Computed values

With DFT-HSE06, we obtain for the barium zirconium titanium oxide Ba2ZrTiO6 in Fm-3m, #225 (remark: doubtful: it includes the strain energy of another functional's geometry) an energy of mixing ΔE_mix (reference states: BaTiO3 and BaZrO3, both in space group R3m) of 0.877 meV atom⁻¹.